Task: estimate the HSE06 result for a chemically disordered alloy of Cd0.125Mg0.875GeAs2 [I-42d, tetragonal].
Answer: computed Eg bowing factor 0.18 eV